Simulation summary

- IrPdBaO6 (P312): r²SCAN (remark: without LO-TO splitting) ω_max(Γ) 693 cm^-1
- RuNbTa4 (P4/mmm): r²SCAN maximum ρλ over the transport axes 22.4 ×10⁻¹⁶ Ω m²
- PbCa2 (Pnma), at 300 kelvin: r²SCAN median heat-carrier MFP 25 nm, thermal-conductivity-weighted median phonon group velocity 1.7 km/s, median lifetime of heat-carrying phonons 14 ps
- GaSiO3 (P-31m), valence-band holes: r2SCAN+SOC Seebeck coefficient at 600 K and a carrier concentration of 1e+18 cm⁻³ 577 μV/K, Seebeck coefficient at 600 K and a carrier concentration of 1e+19 cm⁻³ 380 μV/K, Seebeck coefficient at 600 K and a carrier concentration of 1e+20 cm⁻³ 197 μV/K, Seebeck coefficient at 600 K and a carrier concentration of 1e+21 cm⁻³ 97 μV/K
- ordered Sr0.75Ca0.25 (P4/mmm): r²SCAN average partial charge on strontium by Bader partitioning 0.31 e, average partial charge on calcium by Bader partitioning -0.94 e
- Li2Cu2TeO6 (C2/m): r2SCAN+U number of electrons in occupied 3d states per Cu atom 9.2, band center ε_3d − E_VBM of occupied Cu states -3.25 eV, number of electrons in occupied 5s states per Te atom 0.7, band center ε_5s − E_VBM of occupied Te states -9.68 eV, number of electrons in occupied 5p states per Te atom 1.3, band center ε_5p − E_VBM of occupied Te states -5.71 eV
- Fe4DyBaO7 (P1): r2SCAN+U B_0 111 GPa
- C4H3N3O4Zn (Pca21): HSE06 theoretical monolayer bandgap E_g 3.51 eV
- Sc4YLa3O12 (Pm): r²SCAN single-crystal elastic constant C44 99.6 GPa, single-crystal elastic constant C55 83.3 GPa, single-crystal elastic constant C66 86.9 GPa, single-crystal elastic constant C15 6.8 GPa, single-crystal elastic constant C25 -0.9 GPa, single-crystal elastic constant C35 1.3 GPa
- SnAg2YSe4 (P2/m): r²SCAN ω_p 3.17 eV, RMS Fermi velocity 7.52 ×10⁵ m/s, bulk resistivity × electron mean free path 37.7 ×10⁻¹⁶ Ω m², ħω_p,min 2.58 eV, ω_p,max 3.68 eV, best-axis ρλ 28.9 ×10⁻¹⁶ Ω m²
- Sr(Sc0.75Tb0.25)2S4 (Pnma), randomly mixed alloy: HSE06 (remark: 4f levels left out) theoretical band-gap bowing 0.00 eV
- Ba3SiO5 (P-43m): r²SCAN E above hull 89 meV atom⁻¹, E_coh per atom 5.84 eV atom⁻¹, mass density 5.22 g cm⁻³
- Ga2GeO5 (Pnnm), Ge-site Cr (CrGe), on 1 of 4 sublattice sites: HSE06 (remark: doubtful: it includes the strain energy of another functional's geometry) ΔE_sub 0.01 eV
- Ru0.5Sc0.5Al (Pm-3m), randomly mixed alloy: r²SCAN (remark: The cell didn't keep the structure that is given, since its atoms moved up to 1.5 Å from their sites and it was strained by 7%, so its values are those of a distorted form) enthalpy of mixing 36.1 meV atom⁻¹, regular solution parameter Ω 0.289 eV per shared site, mass density 5.12 g cm⁻³, departure of the cell volume from Vegard's law (positive if larger) 2.0 %
- Sn4V (Im-3m): r²SCAN ε_1 at 633 nm -7.6, imaginary part of the relative permittivity at 633 nm 21
- PdCoRb2O4 (Amm2): r2SCAN+U maximum spin moment within an atomic sphere 2.01 μ_B
- CdCuGe2O6 (C2/c): r2SCAN+U Cu local moment 0.71 μ_B
- C8H9NO9Zn (P-1): r2SCAN+rVV10 effective hole mass along a direction 12 degrees from the crystallographic b axis 5.8 mₑ, hole mass along an axis tilted 27° from [10−1] 20 mₑ, hole mass along an axis tilted 14° from [101] 38 mₑ
- (100)-oriented NiYF5 surface (C2/c), thickness t = 8.1 Å: PBEsol (remark: not the ground state) largest on-site spin moment 1.642 μ_B
- Bi3Cu (Pnma): r2SCAN+rVV10 mass density 10.28 g cm⁻³, decomposition energy (negative if stable) 146 meV atom⁻¹, E_coh per atom 2.80 eV atom⁻¹, D(E_F) 0.38 per eV per atom
- ordered In0.5Ga0.5As, Sb_i diffusion, ordered zinc-blende, +1 charge state: r²SCAN (remark: The search reached its limit of time before it had tried every likely hop, so a lower path is likelier than usual) activation energy for migration along [1 0 0] 0.95 eV
- Pm-3m ErMg(110) deposited on R-3m Bi2Te2Se(0001): r2SCAN+rVV10 shortest interatomic distance across the interface 2.68 angstrom
- V3Tl2O7 (P31c): r2SCAN+U theoretical electronic band gap 1.84 eV
- (110)-oriented Ga6La4O15 surface (Ima2), terminated by half a layer of Ga over O, from the bulk band edges: r²SCAN valence band maximum below the vacuum level 6.28 eV